First-principles data

Calculations on Na1 O9 P3 Sr1 (P-1, triclinic) with hybrid DFT (HSE06) yield a calculated energy band gap of 7.49 eV.
Calculations on In1 Mg2 Pt2 (C2/c, monoclinic) with DFT (r2SCAN) yield a calculated energy band gap of 0.00 eV.
Calculations on Al5 Cr2 O18 V5 (P-1, triclinic) with r2SCANh yield a calculated energy band gap of 1.85 eV.
Calculations on Ca2Mg(CO3)3 (P212121) with DFT (r2SCAN) yield a calculated energy band gap of 5.76 eV.
Calculations on Mg2NiCu3 (R-3m) with hybrid DFT (HSE06) yield a calculated energy band gap of 0.00 eV.
With hybrid DFT (HSE06), we obtain for CaInSeS (R3m) a calculated energy band gap of 0.00 eV.
Calculations on Bi1 O5 Sr1 V1 (P-1, triclinic) with hybrid DFT (HSE06) yield a calculated energy band gap of 4.03 eV.
Calculations on Ag15 Al16 Rh1 S8 Se24 (P1, triclinic) with r2SCANh yield a calculated energy band gap of 2.06 eV.
Calculations on Sr3InP3 (Pnma) with hybrid DFT (HSE06) yield a calculated energy band gap of 1.45 eV.
With hybrid DFT (HSE06), we obtain for As2 Fe3 Hf1 Ti1 (R3m, rhombohedral) (1:1 superlattice) a calculated energy band gap of 1.49 eV.
With r2SCAN+U, we obtain for Ga3 Lu3 Mo2 O12 (Ia-3d, cubic) a calculated energy band gap of 2.49 eV.
Calculations on Al1 Ca1 Mg1 Sr1 (F-43m, cubic) with DFT (r2SCAN) yield a calculated energy band gap of 0.00 eV.